Simulation summary

* cubic Li2AgGe in Fm-3m: DFT-LDA unit-cell volume (Z = 4) 222.7 Å³
* trigonal Mo4S3Se4Te in P3m1: GFN1-xTB (tight binding) (remark: doubtful: it relaxed to a cell whose proportions differ from the given one's by over 8%) volume of the unit cell 230.0 Å³, number of formula units Z 1
* Ge5P4 in C2/m: r2SCAN meta-GGA unit cell volume 871.6 Å³, number of formula units Z 4, volume per atom 24.21 Å³
* monoclinic SnGeSSe3 in P2_1/m: PET-OMAD-S+D3(BJ) (machine-learned potential) (remark: doubtful: it relaxed to a cell whose proportions differ from the given one's by over 8%) unit cell volume 256.8 Å³, number of formula units Z 2, volume per atom 21.40 Å³
* tetragonal Ba9Sc2Hf6O23F2 in I4/mmm: r2SCAN meta-GGA unit cell volume (Z = 2) 1273 Å³
* BeHgGe2P4 in Ama2: r2SCAN meta-GGA conventional cell volume (Z = 4) 634.5 Å³
* rhombohedral Sc2Ti2Ir3 in R-3m: r2SCAN meta-GGA cell volume V (hexagonal axes, Z = 3) 368.3 Å³
* orthorhombic CdGeS in Pmn2_1: r2SCAN+rVV10 unit cell volume 290.2 Å³, number of atoms in the cell 12